Calculated properties

Formula  Space group  Method  Remark  Formation energy per atom [eV per atom]
Eu5Si3O12F  P-1  DFT (r2SCAN)  -  -3.41
NbWSi$_4$  C2/m  DFT (r2SCAN)  -  -0.37
NaSeO2  P2/c  r2SCAN+rVV10  -  -1.31
Fe$_3$Pt$_4$Cu  P4/mmm  DFT (r2SCAN)  doubtful: it includes the strain energy of another functional's geometry  -0.30